DFT results

PtIrCaSi2 (space group I-4m2) by DFT-r2SCAN -> unit cell volume 167.7 Å³, number of atoms in the cell 10
Zn3RhZr3Ge2 (space group P-62m) by DFT-r2SCAN -> unit cell volume (Z = 1) 153.3 Å³
CuYNa2F8 (space group P-1) by DFT-r2SCAN -> unit cell volume (12 atoms) 164.9 Å³
SnHg2SiAs4 (space group Fmm2) by PET-MAD-S 1.6 (machine-learned potential) -> unit cell volume 842.1 Å³, number of formula units Z 4